formula, case, method, interlayer binding energy of the bilayer [J/m²]
SiP, "isolated sheet, parallel bilayer, P-on-Si stacking", r²SCAN+D3(BJ), 0.296